Computed values

| Formula | Space group | Theory | ion-clamped dielectric constant | ε0 − ε∞ | RI | Optical anisotropy Δn | Reflectance R (hν < Eg) | Electronic contribution to the polarizability [Å³ per formula unit] |
|---|---|---|---|---|---|---|---|---|
| KMnP4O12 | C2/m, no. 12 | r2SCAN+U and HSE06 | 2.41 | 3.07 | 1.55 | 0.046 | 0.047 | 20.1 |
| BaSrCa2Te4 | P2/m | r2SCAN and r2SCAN+rVV10 | 5.70 | 5.46 | 2.39 | 0.011 | 0.168 | 41.9 |